Simulation summary

C4H18N2O9P2 (#2) / r2SCAN+rVV10 shifted to the HSE06 gap / refractive index at 589 nm in a direction 41° from the a axis 1.53 / RI at 589 nm (39° from the c axis) 1.55 / refractive index for 589 nm light polarised at an angle of 41° to the b-axis 1.56
NpLa3Sr2N6 (#12) / r2SCAN shifted to the HSE06 gap / refractive index at 589 nm in a direction 33° from the a axis 2.32 / b-axis refractive index at 589 nm 2.85 / RI at 589 nm (53° from the c axis) 2.98
NbBiO4 (#88) / r2SCAN shifted to the HSE06 gap / refractive index for 589 nm light polarised normal to the c axis 2.48 / RI at 589 nm (along c) 2.35
V2MnCdO7 (#5) / r2SCAN+U shifted to the HSE06 gap / refractive index at 589 nm in a direction 8° from the a axis 2.21 / b-axis refractive index at 589 nm 2.33 / n(589 nm) nearly ⊥ ab 2.35
MnTl3K3O8 (#166) / r2SCAN shifted to the HSE06 gap / refractive index for 589 nm light polarised normal to the c axis 2.36 / RI at 589 nm (along c) 2.04
Cu6GeWS8 (#186) / r2SCAN shifted to the HSE06 gap / refractive index for 589 nm light polarised normal to the c axis 3.10 / RI at 589 nm (along c) 3.11
InYSe3 (#11) / r2SCAN+rVV10 shifted to the HSE06 gap / b-axis refractive index at 589 nm 2.62 / refractive index at 589 nm normal to the ab plane 2.69 / n_a(589 nm) 2.91
K2SiS3 (#2) / r2SCAN+rVV10 shifted to the HSE06 gap / refractive index at 589 nm in a direction 6° from the a axis 1.90 / refractive index for 589 nm light polarised at an angle of 45° to the b-axis 1.99 / RI at 589 nm (47° from the c axis) 2.00
PtBi6PbI12 (#148) / r2SCAN shifted to the HSE06 gap + spin-orbit coupling / refractive index for 589 nm light polarised normal to the c axis 3.36 / RI at 589 nm (along c) 3.94
InHgBF4 (#12) / r2SCAN+rVV10 shifted to the HSE06 gap / refractive index at 589 nm in a direction 26° from the a axis 1.92 / b-axis refractive index at 589 nm 3.18 / RI at 589 nm (51° from the c axis) 3.62
OsBi2NaO6 (#146) / r2SCAN shifted to the HSE06 gap / refractive index for 589 nm light polarised normal to the c axis 3.00 / RI at 589 nm (along c) 2.74
PdBa2F6 (#64) / r2SCAN shifted to the HSE06 gap / n_a(589 nm) 1.59 / b-axis refractive index at 589 nm 1.56 / RI at 589 nm (along c) 1.56
BiHF10B2 (#11) / r2SCAN shifted to the HSE06 gap + spin-orbit coupling / refractive index at 589 nm in a direction 12° from the a axis 1.52 / b-axis refractive index at 589 nm 1.53 / RI at 589 nm (34° from the c axis) 1.53
B2SO6 (#72) / r2SCAN shifted to the HSE06 gap / n_a(589 nm) 1.65 / b-axis refractive index at 589 nm 1.66 / RI at 589 nm (along c) 1.65
Cr2Na2SiSe6 (#12) / r2SCAN shifted to the HSE06 gap / n(589 nm) nearly ⊥ ab 2.74 / b-axis refractive index at 589 nm 3.50 / refractive index at 589 nm in a direction 3° from the a axis 3.56
Ba4BiTe2Cl (I4/mmm) / r2SCAN+rVV10 shifted to the HSE06 gap / refractive index for 589 nm light polarised normal to the c axis 2.81 / RI at 589 nm (along c) 2.62
PdCs4P2S8 (#2) / r2SCAN+rVV10 shifted to the HSE06 gap / refractive index for 589 nm light polarised at an angle of 28° to the b-axis 2.03 / refractive index at 589 nm in a direction 6° from the a axis 2.04 / RI at 589 nm (35° from the c axis) 2.28
CrAuF6 (#148) / r2SCAN+U shifted to the HSE06 gap / refractive index for 589 nm light polarised normal to the c axis 2.73 / RI at 589 nm (along c) 3.01
PmBr2Cl (#63) / r2SCAN+rVV10 shifted to the HSE06 gap / n_a(589 nm) 2.09 / b-axis refractive index at 589 nm 1.98 / RI at 589 nm (along c) 2.10
ZnCdLi2F6 (#146) / r2SCAN shifted to the HSE06 gap / refractive index for 589 nm light polarised normal to the c axis 1.50 / RI at 589 nm (along c) 1.49
NaRb5O2Se (#123) / r2SCAN+rVV10 shifted to the HSE06 gap / refractive index for 589 nm light polarised normal to the c axis 1.94 / RI at 589 nm (along c) 2.08
CdSr2AsP (#36) / r2SCAN+rVV10 shifted to the HSE06 gap / n_a(589 nm) 3.42 / b-axis refractive index at 589 nm 3.50 / RI at 589 nm (along c) 3.49
CsAgBr2 (P4/nmm) / r2SCAN+rVV10 shifted to the HSE06 gap / refractive index for 589 nm light polarised normal to the c axis 1.89 / RI at 589 nm (along c) 1.88
TlAcB2O6 (#15) / r2SCAN shifted to the HSE06 gap / RI at 589 nm (13° from the c axis) 1.88 / b-axis refractive index at 589 nm 1.99 / refractive index at 589 nm in a direction 30° from the a axis 2.02
Cs2Ca2P6O18·2H2O (#14) / r2SCAN shifted to the HSE06 gap / RI at 589 nm (38° from the c axis) 1.53 / refractive index at 589 nm in a direction 12° from the a axis 1.55 / b-axis refractive index at 589 nm 1.56
PuSrRa2O6 (#14) / r2SCAN shifted to the HSE06 gap / RI (589 nm, ⊥ bc plane) 2.02 / b-axis refractive index at 589 nm 2.04 / RI at 589 nm (along c) 2.05
AuOCl (#148) / r2SCAN shifted to the HSE06 gap / refractive index for 589 nm light polarised normal to the c axis 2.47 / RI at 589 nm (along c) 2.73
Ce3LiNa3S8 (#166) / r2SCAN shifted to the HSE06 gap / refractive index for 589 nm light polarised normal to the c axis 3.14 / RI at 589 nm (along c) 2.53
NbS2I2 (#12) / r2SCAN+rVV10 shifted to the HSE06 gap / RI at 589 nm (37° from the c axis) 2.55 / b-axis refractive index at 589 nm 2.86 / refractive index at 589 nm in a direction 18° from the a axis 2.90
Ga3LaSrO7 (#35) / r2SCAN shifted to the HSE06 gap / n_a(589 nm) 1.84 / b-axis refractive index at 589 nm 1.80 / RI at 589 nm (along c) 1.85; vs experiment: Ga3LaSrO7 (melilite, P-421m): refractive index 1.82 (single crystal, at 633 nm, Pr-doped)
Mo2InRbO8 (#164) / r2SCAN shifted to the HSE06 gap / refractive index for 589 nm light polarised normal to the c axis 1.82 / RI at 589 nm (along c) 1.86
NbTaZnO6 (#18) / r2SCAN shifted to the HSE06 gap / n_a(589 nm) 2.25 / b-axis refractive index at 589 nm 2.23 / RI at 589 nm (along c) 2.17